| crystal | symmetry | case | functional | remark | formation energy in the +1 charge state with the Fermi level at the valence band maximum [eV] | formation energy in the 0 charge state with the Fermi level at the valence band maximum [eV] |
|---|---|---|---|---|---|---|
| BaSi6N8 | Imm2 | P_{N} center, site 4c at 0.22 0 0.54, in the growth that favours it most | r²SCAN with HSE06 band edges | further charges may be stable | 1.06 | 2.11 |